DFT results

crystal & symmetry & case & method & remark & result & expt. \\
\hline
As1 F1 Hf1 O4 & C2/m & 300 K & DFT-r2SCAN & - & lattice thermal conductivity 4.8 W/(m K); isotopically pure lattice thermal conductivity 4.8 W/(m K); lattice thermal conductivity in 100 nm grains 3.6 W/(m K); lattice thermal diffusivity 2.0 mm²/s; isochoric heat capacity 2.39 MJ/(m³ K); heat capacity weighted anharmonic linewidth percent of frequency 2.7 & - \\
Ca2 Hf1 O6 Ti1 & P2$_1$/c & 300 K & DFT-r2SCAN & - & lattice thermal conductivity 4.1 W/(m K); isotopically pure lattice thermal conductivity 4.1 W/(m K); lattice thermal conductivity in 100 nm grains 3.2 W/(m K); lattice thermal diffusivity 1.5 mm²/s; isochoric heat capacity 2.75 MJ/(m³ K); heat capacity weighted anharmonic linewidth percent of frequency 2.6 & - \\
Al1 Cu2 In1 S2 Se2 & C2 & 300 K & DFT-r2SCAN & - & lattice thermal conductivity (a) 5.4 W/(m K); lattice thermal conductivity (b) 4.8 W/(m K); lattice thermal conductivity (c) 5.3 W/(m K) & - \\
Cs1 Se3 Y1 Zn1 & Cmcm & 600 K & r2SCAN+rVV10 & - & lattice thermal conductivity 0.83 W/(m K); isotopically pure lattice thermal conductivity 0.84 W/(m K); lattice thermal conductivity in 100 nm grains 0.73 W/(m K); lattice thermal diffusivity 0.60 mm²/s; isochoric heat capacity 1.39 MJ/(m³ K); heat capacity weighted anharmonic linewidth percent of frequency 4.6 & - \\
ZrF4 & P21/c & at 600 K & DFT-r2SCAN & - & lattice thermal conductivity (a) 2.6 W/(m K); lattice thermal conductivity (b) 2.5 W/(m K); lattice thermal conductivity (c) 2.2 W/(m K) & - \\
B4 Fe1 O7 & P2$_1$/m & 600 K & r2SCAN+U & - & lattice thermal conductivity 6.0 W/(m K); isotopically pure lattice thermal conductivity 6.1 W/(m K); lattice thermal conductivity in 100 nm grains 5.3 W/(m K); lattice thermal diffusivity 1.4 mm²/s; isochoric heat capacity 4.31 MJ/(m³ K); heat capacity weighted anharmonic linewidth percent of frequency 2.4 & - \\
diindium triselenide & I4$_1$md & 300 K & r2SCAN+rVV10 & - & lattice thermal conductivity 0.98 W/(m K); isotopically pure lattice thermal conductivity 0.98 W/(m K); lattice thermal conductivity in 100 nm grains 0.70 W/(m K); lattice thermal diffusivity 0.82 mm²/s; isochoric heat capacity 1.19 MJ/(m³ K); heat capacity weighted anharmonic linewidth percent of frequency 3.2 & In2Se3 (α): thermal conductivity = 1.05 W/(m K) (300 K) \\
stannite copper cadmium germanium sulfide & - & 300 K & DFT-r2SCAN & - & lattice thermal conductivity 5.0 W/(m K); isotopically pure lattice thermal conductivity 5.1 W/(m K); lattice thermal conductivity in 100 nm grains 2.4 W/(m K); lattice thermal diffusivity 2.6 mm²/s; isochoric heat capacity 1.91 MJ/(m³ K); heat capacity weighted anharmonic linewidth percent of frequency 2.5 & - \\
magnesium sulphide & P6$_3$mc & 300 K & DFT-r2SCAN & - & lattice thermal conductivity (a) 32 W/(m K); lattice thermal conductivity (b) 32 W/(m K); lattice thermal conductivity (c) 23 W/(m K) & - \\
Cu1 Dy2 O14 S2 Te2 & P$\bar{1}$ & 600 K & DFT-r2SCAN & - & lattice thermal conductivity 1.3 W/(m K); isotopically pure lattice thermal conductivity 1.3 W/(m K); lattice thermal conductivity in 100 nm grains 1.2 W/(m K); lattice thermal diffusivity 0.48 mm²/s; isochoric heat capacity 2.77 MJ/(m³ K); heat capacity weighted anharmonic linewidth percent of frequency 5.8 & - \\
BaY2ZnO5 & Pnma & at 300 K & DFT-r2SCAN & - & lattice thermal conductivity (a) 3.0 W/(m K); lattice thermal conductivity (b) 3.9 W/(m K); lattice thermal conductivity (c) 3.2 W/(m K) & - \\
strontium metaphosphate & P2$_1$/c & 300 K & DFT-r2SCAN & - & lattice thermal conductivity (a) 2.7 W/(m K); lattice thermal conductivity (b) 1.2 W/(m K); lattice thermal conductivity (c) 1.5 W/(m K) & - \\
rubidium trisulfide & Cmc2$_1$ & 300 K & r2SCAN+rVV10 & - & lattice thermal conductivity (a) 0.90 W/(m K); lattice thermal conductivity (b) 0.99 W/(m K); lattice thermal conductivity (c) 0.76 W/(m K) & - \\
Mn1 Mo1 Se4 & P$\bar{6}$m2 & 300 K & r2SCAN+rVV10 & - & lattice thermal conductivity 28 W/(m K); isotopically pure lattice thermal conductivity 30 W/(m K); lattice thermal conductivity in 100 nm grains 12 W/(m K); lattice thermal diffusivity 15 mm²/s; isochoric heat capacity 1.85 MJ/(m³ K); heat capacity weighted anharmonic linewidth percent of frequency 0.48 & - \\
6H-Ba$_3$FeRu$_2$O$_9$ & - & 600 K & r2SCAN+U & metallic, and in good metals electrons carry most of the heat; the lattice part leaves out scattering by electrons, so may be too high & lattice thermal conductivity 2.0 W/(m K); isotopically pure lattice thermal conductivity 2.0 W/(m K); lattice thermal conductivity in 100 nm grains 1.7 W/(m K); lattice thermal diffusivity 0.68 mm²/s; isochoric heat capacity 2.92 MJ/(m³ K); heat capacity weighted anharmonic linewidth percent of frequency 4.7 & - \\
Cr2 Mn1 S2 Se2 & F$\bar{4}$3m & 600 K & DFT-r2SCAN & - & lattice thermal conductivity 5.2 W/(m K); isotopically pure lattice thermal conductivity 5.2 W/(m K); lattice thermal conductivity in 100 nm grains 2.9 W/(m K); lattice thermal diffusivity 2.6 mm²/s; isochoric heat capacity 2.03 MJ/(m³ K); heat capacity weighted anharmonic linewidth percent of frequency 1.5 & - \\